First-principles data

## triclinic SrZrP2O8 (P-1)
r2SCAN results
conduction-band effective mass: 7.10 m_e

## MgZrSiO5 (Cc)
PBEsol results
wavenumber of the lowest-lying optical phonon at the Brillouin zone centre (negative if imaginary): 94.09 cm^-1
⟨ε_∞⟩: 3.546
mean long-wavelength refractive index: 1.883

## orthorhombic MnCuRb2Se4 (Fddd)
r2SCAN+rVV10 shifted to the HSE06 gap results
n (E ∥ a, λ = 589 nm): 2.80
real part of the refractive index for E ∥ b at 589 nm: 2.35
index of refraction along c at a wavelength of 589 nm: 1.99

## orthorhombic IrRu2 (Pnma)
r2SCAN results
enthalpy of formation: -0.1 eV per atom

## tetragonal Ni7HfP2 (I4/mmm)
r2SCAN results
Hf 5d partial density of states at the Fermi level per eV per Hf atom: 0.12
Ni 3d partial density of states at the Fermi level per eV per Ni atom: 0.39
P 3p partial density of states at the Fermi level per eV per P atom: 0.32

## orthorhombic AlScY (Cmcm)
r2SCAN, with independent particles results
optical constant k of the film at 193 nm: 1.80
n (film, λ = 193 nm): 1.32
thickness giving an optical density (OD) of 3 at a wavelength of 193 nm: 61 nm

## SrCaCuSb2 (Cmc21)
r2SCAN+rVV10 results
absolute value of eQV_zz/h at the calcium nucleus: 0.843 MHz
highest NQR transition frequency for Ca: 0.169 MHz
EFG V_zz (Cu): -1.39 ×10²¹ V/m²
Cu quadrupolar asymmetry parameter η_Q: 0.56
absolute value of eQV_zz/h at the copper nucleus: 7.38 MHz
highest NQR transition frequency for Cu: 3.87 MHz

## trigonal ordered Zn0.5Hg0.5Te (P3m1)
HSE06 results
density ρ: 6.726 g/cm³
mean NN distance: 2.726 angstrom
lattice constant a: 4.483 angstrom
c-axis lattice parameter: 14.78 angstrom
average of the 4 shortest interatomic distances from the Te site: 2.756 angstrom

## cubic Zn4Pd13La6 (Im-3m), palladium–zinc anti-site defect pair, charge: 0
r2SCAN results
antisite pair formation energy (nearby sites): 0.91 eV

## 3C-carborundum (F-43m), V_Si-Al_Si complex
r2SCAN results
remark: Al_Si–v_Si(-1) can rearrange into a lower defect; Al_Si–v_Si can rearrange into a lower defect; v_Si can rearrange into a lower defect
pair binding energy for Al_Si[-1] + V_Si[0] ⇌ (Al_Si-V_Si)[-1] (positive = bound): -0.13 eV

## triclinic NiCuSe2 (P-1)
r2SCAN results
volume per atom: 18 Å³/atom

## pyrochlore dysprosium stannate
r2SCAN results
EFG V_zz (Sn): 9.77 ×10²¹ V/m²
Sn quadrupolar asymmetry parameter η_Q: 0.00